Calculated properties

r²SCAN+U predicts that monoclinic B2 Mn1 O4 in C2/c, monoclinic has an elastic tensor component C11 of 285 GPa, an elastic tensor component C12 of 99.6 GPa, an elastic tensor component C13 of 98.8 GPa, an elastic tensor component C22 of 213 GPa, an elastic tensor component C23 of 129 GPa and an elastic tensor component C33 of 340 GPa.
r²SCAN+U gives orthorhombic Fe1 O5 Ti2 in Cmcm, orthorhombic an elastic tensor component C11 of 312 GPa, an elastic tensor component C12 of 163 GPa, an elastic tensor component C13 of 123 GPa, an elastic tensor component C22 of 285 GPa, an elastic tensor component C23 of 111 GPa and an elastic tensor component C33 of 282 GPa.
DFT (r2SCAN) gives Ti3GaC in Cmcm an elastic tensor component C44 of 114 GPa, an elastic tensor component C55 of 122 GPa and an elastic tensor component C66 of 136 GPa.
DFT (r2SCAN) gives orthorhombic Ga1 La1 Ni4 in Cmmm, orthorhombic an elastic tensor component C44 of 43.1 GPa, an elastic tensor component C55 of 87.8 GPa and an elastic tensor component C66 of 45.2 GPa.
r²SCAN+rVV10 predicts that GeTeSe in P1 has an elastic tensor component C45 of 0.0 GPa, an elastic tensor component C46 of 0.4 GPa and an elastic tensor component C56 of -2.7 GPa.
DFT (r2SCAN) gives Sc3Ni2PdGa3 in P-62m an elastic tensor component C11 of 196 GPa, an elastic tensor component C12 of 82.6 GPa, an elastic tensor component C13 of 102 GPa, an elastic tensor component C33 of 132 GPa and an elastic tensor component C44 of 60.5 GPa.
DFT (r2SCAN) gives rhombohedral Al in R3̄m, rhombohedral an elastic tensor component C11 of 148 GPa, an elastic tensor component C12 of 66.1 GPa, an elastic tensor component C13 of 59.3 GPa, an elastic tensor component C33 of 146 GPa, an elastic tensor component C44 of 25.1 GPa and an elastic tensor component C14 of 1.2 GPa.
DFT (r2SCAN) gives monoclinic Ca1 Co4 Ga2 Y2 in C2/m, monoclinic an elastic tensor component C44 of 57.1 GPa, an elastic tensor component C55 of 20.0 GPa, an elastic tensor component C66 of 25.5 GPa, an elastic tensor component C15 of -9.2 GPa, an elastic tensor component C25 of 7.4 GPa and an elastic tensor component C35 of 14.9 GPa.